Simulation summary

crystal  space group  method  result
intermetallic Zr3Ti2Sn3  P63/mcm  PBEsol  volume of the unit cell (Z = 2) 325.9 Å³
RbBaCO3F  P-6m2  LDA  unit cell volume (Z = 1) 124.2 Å³
TaVS5  I4mm  PBEsol  unit-cell volume 432.9 Å³; number of atoms in the cell 14
actinium cobalt silicide AcCo2Si2  I4/mmm  r²SCAN  volume of the conventional unit cell 176.1 Å³; number of formula units Z 2
intermetallic ScPt5Pb2  I4/mmm  r²SCAN  volume of the conventional unit cell 331.4 Å³; number of atoms in the cell 16; volume per atom 20.71 Å³
WMoS4  Pm  MACE-MPA-0+D3(BJ) (machine-learned potential)  conventional cell volume (6 atoms) 106.0 Å³; volume per atom 17.66 Å³
lanthanum scandium nickel oxide LaScNiO4  I4mm  PBEsol  conventional cell volume 162.6 Å³; number of formula units Z 2
Ca5Ge2As6  Pbam  r²SCAN  conventional cell volume (Z = 2) 632.8 Å³; volume per atom 24.34 Å³
RbPdO6Br  P312  mBEEF  volume of the conventional unit cell (9 atoms) 139.4 Å³
intermetallic Ba8Pt3Ag  R-3m  rev-vdW-DF2  volume of the conventional unit cell (hexagonal axes, 36 atoms) 1614 Å³
Nb3Be2B2  Immm  r²SCAN  unit cell volume (14 atoms) 158.3 Å³; volume per atom 11.31 Å³
lithium neodymium nickel oxide LiNdNi6O8  Pmm2  PBE+U  cell volume V (Z = 1) 182.7 Å³